DFT results

CaV2O5 in Pmmn
functional: r2SCAN+U shifted to the HSE06 gap
n∞: 1.99
high-frequency dielectric constant: 3.96
optical constant n at 589 nm: 2.04
birefringence in the long-wavelength limit: 0.169
birefringence Δn at 589 nm: 0.170
Abbe value: 26

Ti3Pt4As4 in I-42m
functional: r2SCAN shifted to the HSE06 gap
n∞: 3.98
high-frequency dielectric constant: 15.8
optical constant n at 589 nm: 5.30
birefringence in the long-wavelength limit: 0.082
birefringence Δn at 589 nm: 0.149
direct-transition absorption onset at α = 1 × 10⁴ cm⁻¹: 1.82 eV

ZnIn2Te4 in I-4
functional: r2SCAN+rVV10 shifted to the HSE06 gap
n∞: 2.94
high-frequency dielectric constant: 8.62
optical constant n at 589 nm: 3.48
birefringence in the long-wavelength limit: 0.056
birefringence Δn at 589 nm: 0.067
direct-transition absorption onset at α = 1 × 10⁴ cm⁻¹: 1.79 eV

hexagonal LuHI2 in P63/mmc
functional: r2SCAN+rVV10 shifted to the HSE06 gap
n∞: 2.34
high-frequency dielectric constant: 5.48
optical constant n at 589 nm: 2.44
birefringence in the long-wavelength limit: 0.026
birefringence Δn at 589 nm: 0.040
Abbe value: 18

monoclinic Ca2GdTaO6 in Pc
functional: r2SCAN shifted to the HSE06 gap
n∞: 1.96
high-frequency dielectric constant: 3.84
optical constant n at 589 nm: 1.99
birefringence in the long-wavelength limit: 0.040
birefringence Δn at 589 nm: 0.043
Abbe value: 43

cubic cesium hexachloroselenate in Fm-3m
functional: r2SCAN+rVV10 shifted to the HSE06 gap
n∞: 2.06
high-frequency dielectric constant: 4.25
optical constant n at 589 nm: 2.18
Abbe value: 11
direct-transition absorption onset at α = 1 × 10⁴ cm⁻¹: 3.50 eV
theoretical excess of the optical onset over the energy gap: 0.22 eV

trigonal CrSbPoO6 in P-31c
functional: r2SCAN+U shifted to the HSE06 gap
n∞: 2.25
high-frequency dielectric constant: 5.06
optical constant n at 589 nm: 2.33
birefringence in the long-wavelength limit: 0.040
birefringence Δn at 589 nm: 0.040
Abbe value: 21

tetragonal ordered Ba0.5Sr0.5CuO2 in P4/mmm
functional: r2SCAN shifted to the HSE06 gap
n∞: 2.58
high-frequency dielectric constant: 6.65
optical constant n at 589 nm: 3.27
birefringence in the long-wavelength limit: 0.849
birefringence Δn at 589 nm: 1.689
direct-transition absorption onset at α = 1 × 10⁴ cm⁻¹: 2.51 eV